When Ti6HfTa2In3 [#65] is calculated with PBEsol+DMFT, the electronic heat capacity coefficient γ is 38.78 mJ/(mol K²).
When V4Re [#87] is calculated with PBEsol+DMFT, the electronic heat capacity coefficient γ is 16.885 mJ/(mol K²).
When Co5Ni [#123] (in the unit cell of Rh5Ni) is calculated with PBEsol+DMFT, the electronic heat capacity coefficient γ is 269.64 mJ/(mol K²).
When Ti5Co7 [#164] is calculated with PBEsol+DMFT, the electronic heat capacity coefficient γ is 61.43 mJ/(mol K²).
When Hf4CoPd [P4/mmm] is calculated with PBEsol+DMFT, the electronic heat capacity coefficient γ is 17.916 mJ/(mol K²).
When VNi2Si3 [#72] is calculated with PBEsol+DMFT, the electronic heat capacity coefficient γ is 9.066 mJ/(mol K²).
When NbMoN [#129] ((001)-plane biaxial strain: -2%) is calculated with PBEsol+DMFT, the electronic heat capacity coefficient γ is 1.860 mJ/(mol K²).
We ran PBEsol+DMFT on FeCo2Ru5 [#65] (in the unit cell of FeCo2Ni5) and found that its electronic heat capacity coefficient γ is 20.216 mJ/(mol K²).
When Ni3Pb [#194] is calculated with PBEsol+DMFT, the electronic heat capacity coefficient γ is 8.268 mJ/(mol K²).
When a RuNbO4(100) slab [#113] (film thickness 4.8 Å) is calculated with PBEsol+DMFT, the electronic heat capacity coefficient γ is 8.754 mJ/(mol K²).
When ZrNbAl4 [#216] is calculated with PBEsol+DMFT, the electronic heat capacity coefficient γ is 5.004 mJ/(mol K²).
When Hf2TaNiSi4 [#25] is calculated with PBEsol+DMFT, the electronic heat capacity coefficient γ is 10.616 mJ/(mol K²).
When CaTaNbIr3 [#139] is calculated with PBEsol+DMFT, the electronic heat capacity coefficient γ is 11.790 mJ/(mol K²).
When WV3S8 [#187] is calculated with PBEsol+DMFT, the electronic heat capacity coefficient γ is 35.48 mJ/(mol K²).
We ran PBEsol+DMFT on an O3-type NaTiS2(11-20) slab (film thickness 6.9 Å) and found that its electronic heat capacity coefficient γ is 10.024 mJ/(mol K²).
We ran PBEsol+DMFT on CrB2 [R-3m] (-2.4% biaxial strain in the (10-10) plane) and found that its electronic heat capacity coefficient γ is 3.378 mJ/(mol K²). Experiment gives unstrained CrB2 (P6/mmm) a Sommerfeld coefficient of 13.59 mJ/(mol K²).
When ZrV2CrC4 [#160] is calculated with PBEsol+DMFT, the electronic heat capacity coefficient γ is 12.456 mJ/(mol K²).
When Co2N [#58] (sheared by +3.6% between the [001] and [100] axes) is calculated with PBEsol+DMFT, the electronic heat capacity coefficient γ is 13.578 mJ/(mol K²).
We ran PBEsol+DMFT on Mg3CuNi2In3 [P-62m] and found that its electronic heat capacity coefficient γ is 7.056 mJ/(mol K²).
We ran PBEsol+DMFT on NbAg4 [#87] ((001)-plane biaxial strain: -1%) and found that its electronic heat capacity coefficient γ is 17.465 mJ/(mol K²).
We ran PBEsol+DMFT on cubic perovskite BaNbO3 [#221] and found that its electronic heat capacity coefficient γ is 4.425 mJ/(mol K²).
When IrCo [#166] is calculated with PBEsol+DMFT, the electronic heat capacity coefficient γ is 17.292 mJ/(mol K²).
We ran PBEsol+DMFT on TaNi2Al3 [#123] and found that its electronic heat capacity coefficient γ is 5.040 mJ/(mol K²).
We ran PBEsol+DMFT on TaNi2Si2 [I4/mmm] and found that its electronic heat capacity coefficient γ is 4.855 mJ/(mol K²).